Mg6Au5 in Immm | r2SCAN meta-GGA | energy above hull (E_hull) 19 meV per atom | crystal binding energy relative to isolated atoms 3.06 eV/atom | DOS(EF) 0.30 per eV per atom | bare electronic specific heat coefficient γ 7.7 mJ/(mol K²) | D_calc 9.16 g cm⁻³ | DFT+SOC formation energy -0.577 eV/atom
Fe2Rh5Ge in Pbam | r2SCAN meta-GGA | energy above hull (E_hull) 0.0 meV per atom | crystal binding energy relative to isolated atoms 5.35 eV/atom | DOS(EF) 0.41 per eV per atom | bare electronic specific heat coefficient γ 7.76 mJ/(mol K²) | D_calc 10.66 g cm⁻³
Rh8Ir in I4/mmm | r2SCAN meta-GGA | energy above hull (E_hull) 0.0 meV per atom | crystal binding energy relative to isolated atoms 5.64 eV/atom | DOS(EF) 1.11 per eV per atom | bare electronic specific heat coefficient γ 23.49 mJ/(mol K²) | D_calc 13.61 g cm⁻³ | DFT+SOC formation energy -0.016 eV/atom
YSc2Cu4Si4 in Immm | r2SCAN meta-GGA | energy above hull (E_hull) 0.0 meV per atom | crystal binding energy relative to isolated atoms 4.89 eV/atom | DOS(EF) 0.21 per eV per atom | bare electronic specific heat coefficient γ 5.3 mJ/(mol K²) | D_calc 5.32 g cm⁻³